Simulation summary

hcp rubidium (space group P63/mmc, hexagonal) by MACE-MPA-0 (machine-learned potential) => cell volume 189.4 Å³, number of atoms in the cell 2